1. Ag$_{3}$Al$_{2}$V$_{3}$O$_{12}$ (silver aluminum vanadium oxide) in Ia$\bar{3}$d: r²SCAN+rVV10 unit-cell volume (Z = 8) 1818 Å³
2. K2MnBAsO6 in P21: r²SCAN+U unit-cell volume (Z = 2) 331.3 Å³
3. wurtzite-stannite Cu$_{2}$HgGeS$_{4}$: GGA-PBEsol unit-cell volume (16 atoms) 314.2 Å³
4. HfTaO$_{4}$ (hafnium tantalum oxide) in R$\bar{3}$m: MACE-MPA-0 (machine-learned potential) unit-cell volume (hexagonal axes) 191.4 Å³, number of formula units Z 3
5. RuW$_{2}$N$_{3}$ (ruthenium tungsten nitride) in Cm: SevenNet-0 (machine-learned potential) unit-cell volume 133.8 Å³, number of formula units Z 2
6. SnGe$_{2}$SeTe$_{2}$ in P3m1: GGA-PBEsol unit-cell volume 157.6 Å³, number of formula units Z 1, volume per atom 26.27 Å³
7. Na$_{2}$PtSe$_{2}$ (sodium platinum selenide) in Cmc2$_{1}$: r²SCAN unit-cell volume 450.8 Å³, number of formula units Z 4
8. BeCu$_{2}$Cl$_{4}$ (beryllium copper chloride) in I$\bar{4}$2m: GGA-PBEsol unit-cell volume (Z = 2) 271.6 Å³
9. Rh$_{2}$GeSb in Pmc2$_{1}$: r²SCAN unit-cell volume 136.4 Å³, number of atoms in the cell 8
10. Hg4CoI10 in I-4: r²SCAN+U unit-cell volume (Z = 2) 1870 Å³
11. SrMgTiPt$_{2}$ intermetallic in I$\bar{4}$m2: BEEF-vdW unit-cell volume 218.6 Å³, number of atoms in the cell 10
12. BaMnMoO$_{6}$ (barium manganese molybdenum oxide) in P312: r²SCAN+U unit-cell volume 129.4 Å³, number of atoms in the cell 9
13. Ag2HfO3 in P212121: r²SCAN unit-cell volume 722.9 Å³, number of atoms in the cell 48, volume per atom 15.06 Å³
14. Cs$_{4}$ZnSb$_{2}$ (cesium zinc antimonide) in R$\bar{3}$m: r²SCAN+rVV10 unit-cell volume (hexagonal axes) 1080 Å³, number of atoms in the cell 21
15. famatinite-type Cu$_{3}$AsSe$_{4}$: DFT-LDA unit-cell volume 326.6 Å³, number of formula units Z 2, volume per atom 20.41 Å³
16. Ti$_{2}$Te (titanium telluride) in P6$_{3}$/mmc: HSE unit-cell volume 118.2 Å³, number of atoms in the cell 6
17. wurtzite gallium bismuthide in P6$_{3}$mc: GGA-PBE unit-cell volume 133.3 Å³, number of atoms in the cell 4, volume per atom 33.34 Å³
18. Nb4C3Si in P63/mmc: SevenNet-0 (machine-learned potential) unit-cell volume (Z = 2) 204.8 Å³
19. Zr$_{6}$C (zirconium carbide) in P$\bar{3}$1m: MACE-MPA-0 (machine-learned potential) unit-cell volume (Z = 1) 145.9 Å³
20. AgCu intermetallic in P2$_{1}$/m: GGA-PBEsol unit-cell volume 112.6 Å³, number of atoms in the cell 8
21. Rb$_{2}$K$_{2}$ZnSb$_{2}$ (rubidium potassium zinc antimonide) in R$\bar{3}$m: r²SCAN+rVV10 unit-cell volume (hexagonal axes) 932.6 Å³, number of formula units Z 3, volume per atom 44.41 Å³
22. Cr$_{2}$ZnC (chromium zinc carbide) in R$\bar{3}$m: GGA-PBEsol unit-cell volume (hexagonal axes) 129.2 Å³, number of atoms in the cell 12
23. MnFe2Co2 in Imm2: GGA-PBEsol (remark: doubtful) unit-cell volume 102.8 Å³, number of formula units Z 2, volume per atom 10.28 Å³
24. TaRuIrCo intermetallic in Pmmm: GGA-PBE unit-cell volume (4 atoms) 56.07 Å³
25. CsLuO$_{2}$ (cesium lutetium oxide) in P4/nmm: r²SCANh unit-cell volume (8 atoms) 166.7 Å³
26. La$_{2}$Co$_{17}$ intermetallic in R$\bar{3}$m: r²SCAN unit-cell volume (hexagonal axes, 57 atoms) 750.7 Å³
27. BaSc2ZrO6 in P21/c: GGA-PBEsol unit-cell volume (20 atoms) 302.9 Å³
28. Ag2AlInSeS3 in P1: SevenNet-0+D3(BJ) (machine-learned potential) unit-cell volume 186.9 Å³, number of formula units Z 1
29. In$_{2}$Se$_{7}$ (indium selenide) in P2$_{1}$2$_{1}$2$_{1}$: r²SCAN+rVV10 unit-cell volume (Z = 4) 1073 Å³, volume per atom 29.81 Å³
30. Sc$_{2}$Ni$_{12}$P$_{7}$ (scandium nickel phosphide) in P$\bar{6}$: GGA-PBEsol unit-cell volume 242.8 Å³, number of atoms in the cell 21
31. Ba$_{3}$Hf$_{2}$TiO$_{9}$ (barium hafnium titanium oxide) in P4/mmm: r²SCAN unit-cell volume (15 atoms) 208.6 Å³, volume per atom 13.91 Å³
32. cubic RbBH4 in F-43m: HSE unit-cell volume (24 atoms) 339.1 Å³